Calculated properties

| formula | symmetry | method | remark | result |
|---|---|---|---|---|
| Ce2O2Se | No. 164 | r²SCAN | - | total spin moment 0.00 μB per formula unit |
| Rh3Sb | Pmmn | r²SCAN | the magnetic order is undecided | total magnetic moment per formula unit 0.73 μB |